{"formula": "monoclinic C6Cl4O2", "sg": "P21/c, monoclinic", "case": "under an applied pressure of 4.5 GPa", "xc": "HLE16", "remark": "doubtful", "electron effective mass m* [m0]": 2.57}
{"formula": "orthorhombic AlFeF5", "sg": "Immm, orthorhombic", "xc": "r²SCAN+U", "average Bader charge of Fe [e]": 1.63, "average Bader charge of Al [e]": 2.65, "average Bader charge of F [e]": -0.86}
{"formula": "LaYAu4", "sg": "P4/mmm", "xc": "r²SCAN", "N(EF) including spin-orbit coupling [per eV per atom]": 0.46}
{"formula": "NbVRh2", "sg": "P4/mmm", "xc": "r²SCAN + spin-orbit coupling", "orbital moment per V atom (M ∥ a) [μ_B]": 0.001}
{"formula": "D03 GaMn3", "case": "under an applied pressure of 4 GPa", "experimental value": "GaMn3 (D0_22, I4/mmm) at ambient pressure: ordered moment = 3.29 μB (for Mn, 2b site, total magnitude, tilted 21 deg from c-axis, neutron diffraction)", "xc": "GGA-PBEsol", "N(E) within ~0.2 eV of EF [states/eV per atom]": 1.369, "average Fermi velocity [10⁵ m/s]": 1.586, "spin polarization ratio near the Fermi energy [%]": 34.14, "maximum site-projected spin moment [μ_B]": 1.123, "enthalpy with the P63/mmc phase taken as zero [meV per atom]": -3.23}
{"formula": "K3Ce2PaS6", "sg": "C2/m", "xc": "r²SCAN+rVV10", "Ce local moment [μ_B]": 1.11, "Pa local moment [μ_B]": 1.14}
{"formula": "triclinic C5H15NO6P2", "sg": "P-1, triclinic", "xc": "r²SCAN+rVV10", "energy above hull (E_hull) [meV per atom]": 87, "cohesive energy Ec [eV/atom]": 4.31, "ρ [g/cm^3]": 1.69}
{"formula": "TlPbNpCl6", "sg": "P-31c", "xc": "r²SCAN+U", "nearest-neighbour Np–Cl distance [Å]": 2.76, "nearest-neighbour Pb–Cl distance [Å]": 2.90, "nearest-neighbour Tl–Cl distance [Å]": 3.23}
{"formula": "HfZr3Br8", "sg": "R3m", "case": "on the lattice of HfZr3Cl8", "xc": "HSE06+D3", "lowest zone-centre optic mode frequency (negative when imaginary) [cm^-1]": 113.2}
{"formula": "orthorhombic Y4BBr6", "sg": "Pbam, orthorhombic", "xc": "r²SCAN+rVV10", "D(EF) [per eV per atom]": 0.29}
{"formula": "orthorhombic RhMo3", "sg": "Immm, orthorhombic", "xc": "HSE", "lowest zone-centre optic mode frequency (negative when imaginary) [cm^-1]": 79.84}
{"formula": "triclinic MgAgF6", "sg": "P-1, triclinic", "xc": "r²SCAN shifted to the HSE06 gap", "long-wavelength refractive index": 1.94, "ion-clamped dielectric constant": 3.77, "refractive index at 589 nm": 2.17, "Δn (long-wavelength limit)": 0.116, "birefringence value (Δn) at λ = 589 nm": 0.249, "absorption threshold for vertical transitions at α = 1 μm⁻¹ [eV]": 2.14}
{"formula": "Li3V2(PO4)3", "sg": "P21/c", "xc": "r²SCAN+U", "n-type DOS effective mass [m0]": 13, "effective density of states in the conduction band at 300 K [per cm³]": 1.2e+21, "E(next same-spin CB) − E(lowest CB) [eV]": 0.00, "separation between Ec↑ and Ec↓ [eV]": 1.28, "mh [m0]": 18, "effective hole mass for density of states calculations [m0]": 8.2}
{"formula": "orthorhombic GaMg2", "sg": "Pnma, orthorhombic", "xc": "r²SCAN", "Vzz at the Ga nucleus [×10²¹ V/m²]": 7.76, "asymmetry parameter η of the Ga EFG tensor": 0.51, "Ga quadrupolar coupling magnitude [MHz]": 32.1, "frequency of the uppermost Ga NQR line [MHz]": 16.7}
{"formula": "monoclinic Sn2GeS4", "sg": "Cm, monoclinic", "xc": "r²SCAN+rVV10 shifted to the HSE06 gap", "refractive index for 589 nm light polarised at an angle of 18° to the a-axis": 2.86, "real part of the refractive index for E ∥ b at 589 nm": 3.33, "n (λ = 589 nm, E at 47° to c)": 4.52}
{"formula": "trigonal AlInMnF6", "sg": "P312, trigonal", "xc": "r²SCAN + spin-orbit coupling", "magnetic polarization J (spin only) [T]": 0.40}